DFT results

Ti2TaS6 in C2/m was studied in r²SCAN+rVV10, where its shortest Ti–S bond length equals 2.39 Å and its shortest Ta–S bond length equals 2.44 Å.

Co2FeSe4 in C2/m was studied in r²SCAN, where its shortest Co–Se bond length equals 2.35 Å and its shortest Fe–Se bond length equals 2.52 Å.

CuTcCl6 in C2/m was studied in r²SCAN+U+rVV10, where its shortest Cu–Cl bond length equals 2.30 Å and its shortest Tc–Cl bond length equals 2.31 Å.

Zn3(HPO4)(SeO3)2·H2O in P-1 was studied in r²SCAN, where its shortest H–O bond length equals 0.97 Å, its shortest P–O bond length equals 1.53 Å, its shortest Se–O bond length equals 1.70 Å and its shortest Zn–O bond length equals 1.98 Å.

Within r²SCAN, Pd3Au12In in P4/mmm is found to have a smallest gold–gold separation d_min of 2.85 Å, a shortest Pd–Au bond length of 2.86 Å and a shortest Au–In bond length of 2.93 Å.

Li4Tl3Sn in I4/mmm was studied in r²SCAN, where its shortest Li–Tl bond length equals 2.98 Å and its shortest Li–Sn bond length equals 2.99 Å.

CsSrCo2Br8 in P-1 was studied in r²SCAN+U+rVV10, where its shortest Co–Br bond length equals 2.39 Å, its shortest Sr–Br bond length equals 3.03 Å and its shortest Cs–Br bond length equals 3.72 Å.

Within r²SCAN+rVV10, NaLi2AsSe4 in I-42m is found to have a shortest As–Se bond length of 2.33 Å, a shortest Li–Se bond length of 2.54 Å and a shortest Na–Se bond length of 3.09 Å.

Nb2CoGe in P2_1/m was studied in r²SCAN, where its shortest Co–Ge bond length equals 2.41 Å and its shortest Nb–Co bond length equals 2.53 Å.

Within r²SCAN, CaPdCu4 in F-43m is found to have a smallest copper–copper separation d_min of 2.46 Å, a shortest Ca–Cu bond length of 2.91 Å and a shortest Pd–Cu bond length of 2.91 Å.

Y5Pd2Te2 in Cmce was studied in r²SCAN+rVV10, where its shortest Y–Pd bond length equals 2.96 Å and its shortest Y–Te bond length equals 3.18 Å.

Ca13Nb3Si8O36 in P1 was studied in r²SCAN, where its shortest Si–O bond length equals 1.59 Å, its shortest Nb–O bond length equals 1.86 Å and its shortest Ca–O bond length equals 2.19 Å.

Within r²SCAN, CaIrAlSi2 in I-4m2 is found to have a smallest silicon–silicon separation d_min of 2.40 Å, a shortest Al–Si bond length of 2.47 Å, a shortest Ir–Si bond length of 2.47 Å and a shortest Ca–Si bond length of 3.06 Å.

Within r²SCAN, TlSeO3 in P21/c is found to have a shortest Se–O bond length of 1.70 Å and a shortest Tl–O bond length of 2.22 Å.

Fr2OsCl6 in Fm-3m was studied in r²SCAN+rVV10, where its shortest Os–Cl bond length equals 2.35 Å and its shortest Fr–Cl bond length equals 3.64 Å.

Within r²SCAN, LiAg2RuF8 in P2/m is found to have a shortest Li–F bond length of 1.79 Å, a shortest Ru–F bond length of 1.89 Å and a shortest Ag–F bond length of 2.23 Å.